First-principles data

orthorhombic Ba₂FeNbO₆ in No. 38 by PET-OMat-S (machine-learned potential) → unit cell volume 280.8 Å³, number of formula units Z 2, volume per atom 14.04 Å³
triclinic BeZnSi₂Sb₃P in No. 1 by DFT (PBEsol) → unit cell volume 186.2 Å³, number of atoms in the cell 8
monoclinic CsHf₁₂C₃N₁₂ in No. 12 by DFT (PBEsol) → unit cell volume (Z = 2) 832.2 Å³
Ag2AuSn5P6 in I-42m by r2SCANh → unit cell volume (56 atoms) 1289 Å³, volume per atom 23.01 Å³
Ti3Ir2NiZn2Si in Amm2 by DFT (PBEsol) → unit cell volume (18 atoms) 251.5 Å³
rhombohedral In₃GaO₆ in No. 146 by CHGNet 0.3.0 (machine-learned potential) → unit cell volume (hexagonal axes) 371.4 Å³, number of formula units Z 3, volume per atom 12.38 Å³
rhombohedral Cr₂Be₁₇ in No. 166 by r2SCAN meta-GGA → unit cell volume (hexagonal axes) 483.4 Å³, number of atoms in the cell 57
K3ScV2O8 in P-3m1 by r2SCAN+rVV10 → unit cell volume (Z = 1) 208.3 Å³
trigonal KIrTe₂ in No. 164 by PBEsol0 → unit cell volume (Z = 1) 108.9 Å³
tetragonal Sc₂Zr₈O₁₉ in No. 115 by r2SCAN+rVV10 → unit cell volume (Z = 1) 327.1 Å³, volume per atom 11.28 Å³
rhombohedral Pt₅Rh₃ in No. 166 by MACE-MPA-0 (machine-learned potential) → unit cell volume (hexagonal axes) 362.0 Å³, number of formula units Z 3, volume per atom 15.09 Å³
Gd2Hf2O7 in Fd-3m by r2SCAN meta-GGA → unit cell volume 1170 Å³, number of atoms in the cell 88
triclinic SnGeTeS₃ in No. 1 by MS1 → unit cell volume 185.2 Å³, number of formula units Z 1
rhombohedral Ge₂Sb₂Se₅ in No. 160 by r2SCAN+rVV10 → unit cell volume (hexagonal axes) 689.7 Å³, number of atoms in the cell 27, volume per atom 25.55 Å³
orthorhombic Cu₃Ge₂ in No. 62 by r2SCAN meta-GGA → unit cell volume (Z = 4) 280.2 Å³, volume per atom 14.01 Å³
orthorhombic TaAl₂ in No. 63 by r2SCAN meta-GGA → unit cell volume (Z = 4) 194.0 Å³
monoclinic C₇H₅As in No. 7 by r2SCAN+D3(BJ) → unit cell volume (Z = 2) 319.8 Å³, volume per atom 12.30 Å³
B2 TiRu by r2SCAN meta-GGA → unit cell volume (2 atoms) 28.93 Å³
monoclinic Gd₂PtGe₂ in No. 12 by r2SCAN meta-GGA → unit cell volume (Z = 4) 426.4 Å³
rhombohedral Co₁₁Ni₂Ga₃ in No. 166 by r2SCAN meta-GGA → unit cell volume (hexagonal axes, 48 atoms) 546.7 Å³
monoclinic MgCuInS₃ in No. 8 by r2SCAN meta-GGA → unit cell volume (Z = 2) 260.6 Å³, volume per atom 21.72 Å³
tetragonal BaSrCa₂As₂O in No. 107 by HSE06 hybrid DFT → unit cell volume 362.0 Å³, number of atoms in the cell 14
Au2Pb3 in P63/mmc by HSE06 hybrid DFT → unit cell volume (Z = 2) 270.7 Å³
Cs2LiInBr6 in P4/mmm by DFT (PBEsol) → unit cell volume (10 atoms) 328.4 Å³, volume per atom 32.84 Å³